Computed values

Compound & Space group & Functional & Net moment per formula unit [μB] \\
\hline
CaYOsIr3 & R3m & r2SCAN meta-GGA & 0.00 \\
intermetallic Sr₂PdGa & R3m & r2SCAN+rVV10 & 0.00 \\
vanadium gallium silicide V₆GaSi & Pm3̄ & r2SCAN meta-GGA & 2.33 \\
PbTe & P63/mmc & r2SCAN meta-GGA & 0.00 \\